Computed values

Q: What does r2SCAN+rVV10 give for Ba₂Zr₃S₈ (space group No. 12)?
A: The energy of formation is -2.0 eV per atom.

Task: estimate the DFT-HSE06 result for W₂TiMoTe₈ (space group No. 156) (remark: doubtful: it includes the strain energy of another functional's geometry).
Answer: energy of formation -0.3 eV per atom